Crystal & Space group & Case & Theory & Computed energy band gap [eV] \\
\hline
Ti2MoAl5 & Pmm2 & - & HSE06 & 0.0 \\
CuYO$_{3}$ & Pnma & - & HSE06 & 1.6 \\
GeH$_{3}$BCl$_{5}$PSi & P2$_{1}$/m & at 1 GPa & r2SCAN-L & 3.0 \\
Cs$_{4}$SiGeS$_{6}$ & Cm & - & DD-r2SCANH & 5.0 \\